DFT results

formula & symmetry & case & functional & remark & result \\
\hline
monoclinic Ca$_5$MgTe$_6$ & C2/m & small hole polaron & r2SCAN+rVV10 & no self-trapped carrier was found & polaron self-trapping energy 0.00 eV \\
CaTiBr6 & R-3 & - & GGA-PBEsol & - & strong-absorption onset (α = 10 μm⁻¹) 1.602 eV; reflectivity at 589 nm 27.92 %; index of refraction at 589 nm 2.133; extinction coefficient κ (λ = 589 nm) 1.421; index of refraction at 193 nm 1.861; extinction coefficient κ (λ = 193 nm) 0.906 \\
Rb2K2O(NO2)2 & Immm & - & r²SCAN & - & atomic volume 21 Å3/atom \\
tetragonal La$_2$Rh$_4$FeBi$_3$ & P$\bar{4}$m2 & - & HSE03 & not the ground state & calculated band gap E$_g$ 0.0 eV \\